Calculated properties

Compound, Symmetry, Theory, Remark, Result
tetragonal Ag3CuS2, #88, r2SCAN + spin-orbit coupling, "The undoped crystal's own electrons and holes change the coefficient by 10 μV/K or more up to 10¹⁸ per cm³ at 900 K, and the second set's often at heavier doping and lower temperature too. Those values hang on the gap, and on giving electrons and holes the same relaxation time. r2SCAN usually makes a gap too narrow. HSE06 gives these bands a gap of 1.94 eV", intrinsic carrier density at 900 K 7.9e+16 per cm³
monoclinic Mg2Ge3O8, #12, r2SCANh, -, ion-clamped dielectric constant 3.18; lowest zone-center optical phonon frequency 180 cm^-1; frequency of the highest optical mode at the Γ point (LO–TO splitting included) 798 cm^-1
orthorhombic WAlO4, #65, r2SCAN, -, lowest Γ-point phonon frequency excluding acoustic modes (imaginary reported as negative) 160.1 cm^-1
YNi2RuB, P4/mmm, r2SCAN, -, L* value 80; colour parameter a* 0.00; b* value 4; colour coordinate C* (CIELAB) 4